Simulation summary

CaGe2 (space group P-3m1) was studied in r2SCAN+D3(BJ), where its unit cell volume equals 67.95 Å³ and its number of atoms in the cell equals 3.